Simulation summary

r2SCAN+rVV10 predicts that InSe (space group Pnnm) has a total magnetic moment of 0.00 μB/formula unit.
r2SCAN+rVV10 predicts that Mo(NH3)F6 (space group Cm) has a net magnetic moment of 0.00 μB/formula unit.